Simulation summary

According to r2SCAN, LaCu4Al2 (space group I4/mmm) has a unit-cell volume (Z = 2) of 219.5 Å³ and a volume per atom of 15.68 Å³. At the TM level, BaCl2O4Sb2Sr (space group #38) shows a unit-cell volume of 390.3 Å³ and a number of atoms in the cell of 20. According to r2SCAN+D3(BJ), C3FLa2NaO9 (space group #187) has a unit-cell volume (Z = 1) of 193.1 Å³ and a volume per atom of 12.07 Å³. According to r2SCAN, HgMg3S3Se (space group #160) has a unit-cell volume (hexagonal axes) of 584.7 Å³ and a number of atoms in the cell of 24. According to HSE06, C3N6Y2 (space group #167) has a unit-cell volume (hexagonal axes, Z = 6) of 1070 Å³ and a volume per atom of 16.21 Å³. At the PET-OMAD-S (machine-learned potential) level, CSi13 (space group #44) shows a unit-cell volume (Z = 2) of 513.1 Å³. At the PBEsol level, SnTe6Zn5 (space group #156) shows a unit-cell volume (12 atoms) of 361.0 Å³. At the HSE06+D3(BJ) level, SiP (space group R-3m) shows a unit-cell volume (hexagonal axes, Z = 6) of 230.2 Å³.